Computed values

formula	space group	functional	remark	M_tot [μB per formula unit]
Cs4Ce3AgS8	No. 166	r²SCAN+rVV10	-	1.00
Ba2MgIrO6	No. 225	GGA-PBE	not the ground state	2.68
Lu6CdSnO12	No. 1	HSE	-	0.00
Mg2SnS4	No. 121	r²SCAN	-	0.00